Task: estimate the HSE06 result for Mg vacancy in MgZn2Se3 in Cc.
Answer: transition level above valence band (-1/-2) 1.05 eV and transition level below conduction band (-1/-2) 1.74 eV